DFT results

| Compound | Symmetry | Method | Unit cell volume (Z = 2) [Å³] |
|---|---|---|---|
| BaPbCdO2Br2 | Cm, No. 8 | r²SCAN+rVV10 | 336.9 |